Calculated properties

Q: What does PBEsol+SOC give for FeNi2Ga [#123]?
A: The total magnetic moment per formula unit is 3.04 Bohr magnetons.

Q: What does DFT-r2SCAN give for Au2TiSi [#139]?
A: The total magnetic moment per formula unit is 0.00 Bohr magnetons.